Computed values

monoclinic Cu₂Ag₃PdSn₂ (Pm, No. 6) was studied in BLYP (remark: doubtful: it includes the strain energy of another functional's geometry), where its mixing energy relative to Cu₃Ag₃Sn₂ and Ag₃Pd₃Sn₂ in the Pmm2 structure equals -12.01 meV per atom.